First-principles data

When CsGaTe2 (I4/mcm, tetragonal) is calculated with r2SCAN+rVV10, harmonic, the edge wavenumber ratio ν_high/ν_low for the first gap in the r2SCAN lattice vibration spectrum (1 in the absence of a gap) is 1.15, the zero-point energy (r2SCAN) is 19.1 meV per atom and the vibrational contribution to the entropy at 298 K using the r²SCAN functional is 188.0 J/(mol K).